First-principles data

| Compound | Space group | Functional | Energy above the ground-state hull [meV per atom] | Cohesive energy per atom [eV/atom] | Total DOS at the Fermi energy [per eV per atom] | Unrenormalised electronic heat capacity coefficient [mJ/(mol K²)] | ρ [g/cm³] | E_form (SOC) [eV/atom] |
|---|---|---|---|---|---|---|---|---|
| Sc2HfS4 | Cmmm, #65 | DFT-r2SCAN | 10 | 5.80 | 0.41 | 6.79 | 4.77 | -2.049 |
| Ti2Rh2Sn | P4/mbm, #127 | DFT-r2SCAN | 57 | 5.41 | 0.23 | 2.70 | 8.56 | -0.703 |